At the r2SCAN meta-GGA level, tetragonal Mo1 Ta2 W1 in P4/mmm, #123 shows an interband ε_2 at 0.5 eV of 40, an interband ε_2 at 0.75 eV of 29, an interband ε_2 at 1 eV of 25, an interband ε_2 at 1.25 eV of 25, an interband ε_2 at 1.5 eV of 25 and an interband ε_2 at 2 eV of 15.
Experimentally, Bi2 O3 (P21/c) has a formation enthalpy of -577 kJ/mol, or -1.196 eV/atom (298 K). At the r2SCAN meta-GGA level, orthorhombic Bi2 O3 in Pnnm, #58 (NSP calculation) shows a heat of formation of -1.23 eV/atom.
According to r2SCAN meta-GGA, tetragonal Cu1 In1 Mg2 S4 in I-42m, #121 has a Kurtz–Perry effective second-harmonic generation coefficient d_KP of 4.19 pm/V, a largest nonlinear optical coefficient d with fundamental and second harmonic polarised in the same direction of 5.72 pm/V and a nonlinear optical Miller delta δ_M of 0.048 pm/V.
According to r2SCAN meta-GGA, orthorhombic Cu2 Zn10 Zr1 in Fmmm, #69 has a mean Bader basin volume V_Bader of Zr of 16.0 Å³, a mean Bader basin volume V_Bader of Cu of 12.9 Å³ and a mean Bader basin volume V_Bader of Zn of 14.2 Å³.
According to r2SCAN+rVV10, orthorhombic C8H5KO4 in Pca21, #29 has a calculated band gap of 3.73 eV.
At the HSE06 hybrid DFT level, TlCdCl2F in P21/m shows a calculated minimum vertical gap between the valence and conduction bands of 4.77 eV, a calculated E_g (with SOC) of 4.56 eV and a calculated smallest same-k valence-to-conduction gap with SOC of 4.72 eV.
According to r2SCAN meta-GGA, cubic Ag1 F6 Ga1 Rb2 in Fm-3m, #225 (remark: without LO-TO splitting) has a highest-frequency Γ mode without LO–TO splitting of 545 cm⁻¹.
According to HSE06 hybrid DFT, LiCuRuF6 in Pc has a calculated band gap of 2.17 eV.
At the HSE06 hybrid DFT level, H(i)-Sr(Hf) in orthorhombic Hf1 O2 in Pca21, #29 (remark: the host may rearrange around Sr_Hf–H_i(+1)) shows a binding energy E_b for Sr(Hf)^× + H(i)^• → (Sr(Hf)-H(i))^• (positive = bound) of 0.24 eV.
At the r2SCAN shifted to the HSE06 gap level, orthorhombic Au1 K2 O2 Rb1 in Pnnm, #58 shows a n (E ∥ a, λ = 589 nm) of 1.91, an index of refraction along b at a wavelength of 589 nm of 1.93 and a refractive index for 589 nm light polarised parallel to the c-axis of 1.82.
According to DFT (PBEsol), Re substituting for Nb in Nb3Ir in Pm-3n (1 in 24) has an electronic DOS in a window of about ±0.4 eV centered on the Fermi energy of 0.797 states/eV per atom.
According to r2SCAN meta-GGA, orthorhombic Ga2 S4 Sr1 in Cccm, #66 (600 K) has a median heat-carrier MFP of 12 nm, a median group velocity v_g of the heat carriers of 2.5 km/s and a median phonon scattering time for heat-carrying modes of 4.9 ps.
In the lab, Cd1 Cs1 Se3 Sm1 (Cmcm) shows a band gap of 2.47 eV (single crystal, (010) face). According to LC-ωPBE, orthorhombic Cd1 Cs1 Se3 Sm1 in Cmcm, #63 (using the r2SCAN-rVV10 relaxed structure) (remark: 4f levels left out) has a calculated minimum vertical gap between the valence and conduction bands of 7.68 eV.
According to r2SCAN meta-GGA, lisiguangite (BiCuPtS3) has a largest component of the Pockels tensor of 3.76 pm/V, a largest product of the cubed refractive index and the Pockels coefficient of 261 pm/V and a maximum n³r/ε with ε along the applied field of 8.66 pm/V.
At the r2SCAN meta-GGA level, Ti2Rh in I4/mmm (at 300 K) shows a size of cubic forces relative to harmonic forces in per cent for classical thermal motion of 10, a percent of heat-carrying phonon scattering due to four-phonon processes of 4 and an off-diagonal contribution to lattice thermal conductivity in percent of 0.00.
According to r2SCAN+rVV10 shifted to the HSE06 gap, Rb2Pu2ZrS6 in C2/m has a calculated optical absorption onset relative to E_g of 0.16 eV, a direct-transition absorption onset at α = 10 × 10⁴ cm⁻¹ of 2.84 eV, a direct optical absorption coefficient α at λ = 589 nm of 0.00 per μm and an ideal solar conversion efficiency of a 0.5 micron thick PV cell without phonon-assisted absorption of 14.5 %.
According to r2SCAN meta-GGA, tetragonal Ir1 O4 Pt1 in I41md, #109 has a maximum spin moment within an atomic sphere of 0.26 Bohr magnetons and a ΔE (lowest non-altermagnetic order minus lowest altermagnetic order) of -8.2 meV per magnetic atom.
According to r2SCAN+rVV10, CuAu(101) on IrO2(110) (rutile structure) has a work of separation of 1.92 J m-2, a min(W_sep, 2γ_metal) of 1.92 J m-2, a Young–Dupré contact angle of 69 ° and an equilibrium interface separation d_eq of 1.57 Å.
At the optPBE-vdW level, tetragonal Ga1 Ge1 Sc2 Ti2 in P4mm, #99 (1/1 superlattice) shows an electronic DOS in a window of about ±0.4 eV centered on the Fermi energy of 1.011 states/eV per atom, a spin polarisation in the vicinity of the Fermi level of -4.55 % and a maximum local spin moment of 0.284 Bohr magnetons.
According to r2SCAN+rVV10, hexagonal C3 F2 K2 O9 Pb3 in P63/mmc, #194 has a VB1–VB2 splitting of 0.00 eV.
At the r2SCAN+rVV10 level, a neutral Sr vacancy in Sr3AlAs3 in Cmce (site 8f at 0 0.17 0.15, Sr-rich) shows an unrelaxed defect formation energy of 5.27 eV and a ΔM_tot of 0.0 Bohr magnetons.
When unstrained NbCo2Al (L2_1, Fm-3m) is measured, the saturation moment per atom is 0.338 μB. According to r2SCAN meta-GGA, Heusler NbCo2Al in Fm-3m (+1.6% biaxial strain in the (001) plane, other dimensions held) has a magnetization M of 0.50 Bohr magnetons per atom.
At the r2SCAN+rVV10 level, orthorhombic Cl6 Cs1 Pb2 Tl1 in Amm2, #38 shows a band center ε_6s − E_VBM of occupied Pb states of -6.59 eV, an electron occupation of the 6p subshell per lead atom of 1.3, an electron occupation of the 3p subshell per chlorine atom of 5.5 and a band center ε_3p − E_VBM of occupied Cl states of -2.56 eV.
At the r2SCAN+rVV10 with HSE06 band edges level, the NiAl(110)/BeO(10-10) interface (remark: this method failed a lab check: a barrier's change between two metals on one substrate) shows an electron Schottky barrier of 5.08 eV and a hole Schottky barrier of 4.52 eV.
At the DD-RSH-CAM level, Sb(Sn) in tetragonal Se4 Sn1 Zn2 in I-4, #82 shows a (1+/0) level relative to the valence band maximum of 1.53 eV, a (1+/0) level's depth below the conduction band minimum of 0.61 eV, a (0/1-) level relative to the valence band maximum of 1.89 eV and a (0/1-) level's depth below the conduction band minimum of 0.25 eV.
At the r2SCAN meta-GGA level, cubic Ga2 Ni6 Pr3 in Im-3m, #229 shows a μ_Ni (excl. 4f moments) of 0.04 Bohr magnetons.
According to optPBE-vdW, hexagonal Fe3 Mg1 Sn2 in P6/mmm, #191 has a magnetization M of 0.92 Bohr magnetons per atom.
At the r2SCAN+D4 level, Ag2Al2S3Te in C2 shows an ε_∞ (isotropic average) of 5.887 and an orientationally averaged refractive index in the long-wavelength limit of 2.426.